Simulation summary

trigonal F₆HgKLi (P312); GGA-PBEsol; unit cell volume (Z = 1): 145.7 Å³
triclinic Al₁₆Cu₁₅LiS₈Se₂₄ (P1); B3LYP; volume of the conventional unit cell: 1411 Å³; number of atoms in the cell: 64; volume per atom: 22.04 Å³
monoclinic C₆H₂Br₄ (P2₁/c); PET-MAD-S 1.6+D3(BJ) (machine-learned potential); unit cell volume (Z = 2): 419.3 Å³
cubic O₄Rh₂Zn (Fd3̄m); r²SCAN; unit-cell volume (Z = 8): 619.4 Å³
HfCoZn (Cmcm); OFR2; unit cell volume: 174.5 Å³; number of formula units Z: 4
tetragonal AuC₂Cs (P4/mmm); r²SCAN+rVV10+SOC; volume of the unit cell: 114.6 Å³; number of atoms in the cell: 4; volume per atom: 28.64 Å³
ZnGeN2 (R3m); GGA-PBE; conventional cell volume (hexagonal axes, Z = 3): 143.8 Å³
Ti3GeO (Cmcm); GGA-PBEsol; cell volume V: 260.9 Å³; number of atoms in the cell: 20